Calculations on the (130) face of CaReO4Cl·2H2O (No. 63) (terminated by O (out of ReO4), with ClH2, ReO3 (out of ReO4) and Ca beneath, from the bulk band edges) with r²SCAN yield a surface ionization energy of 8.01 eV. Calculations on the (110) surface of Mg3ZnO4 (P4/mmm) (ending in Mg3ZnO4 over Mg3ZnO4, from the bulk band edges) with HSE06 yield a surface ionization energy of 5.49 eV.